## CaYPd6 (P-6m2)
r2SCAN meta-GGA results
unit cell volume (Z = 1): 138.4 Å³

## monoclinic Al2 Ga2 In2 N5 Sb1 (C2)
PET-MAD-S 1.6 (machine-learned potential) results
unit cell volume (Z = 4): 703.2 Å³

## BSb (F-43m)
r2SCAN0 results
unit cell volume (8 atoms): 141.9 Å³

## cubic perovskite CaHfO3 (Pm-3m)
GGA-PBE results
remark: doubtful
unit cell volume: 68.98 Å³
number of atoms in the cell: 5
volume per atom: 13.80 Å³

## rock-salt lead(II) telluride (Fm-3m)
MACE-MPA-0 (machine-learned potential) results
unit cell volume (Z = 4): 283.0 Å³
volume per atom: 35.37 Å³

## rhombohedral Mg1 Se7 Zn6 (R3m)
PET-OMat-S (machine-learned potential) results
unit cell volume (hexagonal axes, 42 atoms): 1012 Å³

## rhombohedral Cs1 Lu1 S2 (R-3m)
r2SCAN meta-GGA results
unit cell volume (hexagonal axes, Z = 3): 333.7 Å³
volume per atom: 27.81 Å³

## cubic Au1 Bi3 Gd4 (Pm-3m)
r2SCAN meta-GGA results
unit cell volume: 250.6 Å³
number of formula units Z: 1

## orthorhombic tantala (Pbam)
GGA-PBEsol results
unit cell volume (Z = 2): 243.6 Å³

## trigonal Cu1 Ge1 In2 O5 (P3m1)
rev-vdW-DF2 results
unit cell volume: 113.3 Å³
number of atoms in the cell: 9

## Co2CuAl2 (Fmmm)
GGA-PBEsol results
unit cell volume (Z = 4): 236.7 Å³

## cubic N4 Sc1 Zr3 (Pm-3m)
GGA-PBE results
unit cell volume (8 atoms): 95.04 Å³

## trigonal Al1 Si2 Y1 (P-3m1)
HISS results
unit cell volume (8 atoms): 155.2 Å³

## orthorhombic Cu6 S4 Se4 Sn1 W1 (Imm2)
HSE06 hybrid DFT results
unit cell volume (32 atoms): 692.2 Å³
volume per atom: 21.63 Å³

## tetragonal Al1 P1 Pt5 (P4/mmm)
PET-OMAD-S (machine-learned potential) results
unit cell volume (7 atoms): 103.2 Å³
volume per atom: 14.75 Å³

## Mn2CoPo (P4/nmm)
r2SCAN meta-GGA results
unit cell volume (8 atoms): 164.8 Å³